Calculated properties

According to r²SCAN, Pt2Si3 (space group Pnma) has an elastic constant (C11) of 290 GPa, an elastic constant (C12) of 121 GPa, an elastic constant (C13) of 119 GPa, an elastic constant (C22) of 183 GPa, an elastic constant (C23) of 127 GPa and an elastic constant (C33) of 325 GPa.